Computed values

compound  space group  theory  electron IMFP at 5 eV (G0W0) [nm]  τ_h at 2 eV (G₀W₀) [fs]  hole IMFP at 2 eV (G0W0) [nm]
Ag2Cl3  R-3c, No. 167  G0W0@r2SCAN  0.92  1.1  0.1